First-principles data

cubic Al2 Cd1 (Fm-3m); LDA; volume per atom: 20 Å³/atom
Er2GaTe (C2/m); r2SCAN; volume per atom: 27 Å³/atom
orthorhombic Co2 Mo1 Si3 Ti3 (Amm2), +1% biaxial strain in the (001) plane; PBEsol; volume per atom: 13 Å³/atom
orthorhombic Ba2 N1 O3 Re1 (Cmcm); r2SCAN; volume per atom: 15 Å³/atom
Ru5RhGa6 (Immm); r2SCAN; volume per atom: 13 Å³/atom
Ag2PtBr4 (Cmce); r²SCAN+rVV10; volume per atom: 26 Å³/atom
monoclinic Al2 As5 Ga2 In1 (Cm); PBEsol; volume per atom: 19 Å³/atom
rhombohedral F6 I1 Rb1 (R-3m); LDA; volume per atom: 16 Å³/atom
La4RuPd2 (C2/m); r2SCAN; volume per atom: 28 Å³/atom
CuAgSn8 (C222); MACE-MPA-0 (machine-learned potential); volume per atom: 26 Å³/atom
tetragonal Nb1 O6 Pb2 Sn1 (P4/mmm); MACE-MPA-0 (machine-learned potential); volume per atom: 14 Å³/atom
cubic Ti3 W1 (Fm-3m); r2SCAN; volume per atom: 17 Å³/atom